First-principles data

With r²SCAN+U, we obtain for Br6 K3 Pu1 in R-3 a volume of 40.6 Å³/atom. Calculations on V_La in Ga1 La3 Se7 Zn1 in P63 with HSE06 hybrid DFT (remark: further charges may be stable) yield a transition level above valence band (+1/-1) of 0.73 eV, a transition level below conduction band (+1/-1) of 1.72 eV, a transition level above valence band (-1/-3) of 0.83 eV and a transition level below conduction band (-1/-3) of 1.63 eV. Calculations on Ni1 Pt1 W2 in Pmmm with r2SCAN meta-GGA yield a density of states within about 0.2 eV of the Fermi level of 0.721 states/eV per atom, a mean Fermi velocity of 3.803 10⁵ m/s, a Drude plasma energy (mean over directions) of 5.214 eV and a resistivity times mean free path, ρλ (mean over directions) of 9.642 10⁻¹⁶ Ω m². With r2SCAN meta-GGA, we obtain for C1 Hf1 Ni1 in P-62m a permittivity at 633 nm (ε1) of 8.2 and a permittivity at 633 nm (ε2) of 14. With DFT-LDA, we obtain for rutile SnO2 in P42/mnm (+1% biaxial strain in the (100) plane) an energy relative to the unstrained cell of 1.642 meV/atom and a mean in-plane stress, positive in tension of 2.225 GPa. With HSE06 hybrid DFT, we obtain for the (100) surface of Ba2CoO4 in Pnma (ending in O (out of BaO) over Ba (out of BaO) and Ba, from the bulk band edges) a surface ionization energy of 4.74 eV. With r2SCAN meta-GGA, we obtain for Rh6 Sb1 Sn3 Sr1 in P-6m2 an electrons per atom (filled shells, Rh 4d) of 8.5, a band centre from the Fermi level (filled shells, Rh 4d) of -2.26 eV, an electrons per atom (filled shells, Sn 5s) of 1.4, a band centre from the Fermi level (filled shells, Sn 5s) of -7.89 eV, an electrons per atom (filled shells, Sn 5p) of 2.7 and a band centre from the Fermi level (filled shells, Sn 5p) of -3.33 eV. Calculations on the I-42m Ag2BaGeS4(100)/F-43m GaAs(111)B interface with r²SCAN+rVV10 with HSE06 band edges yield a valence offset (film less substrate) of -0.333 eV and a conduction offset (film less substrate) of -0.0126 eV.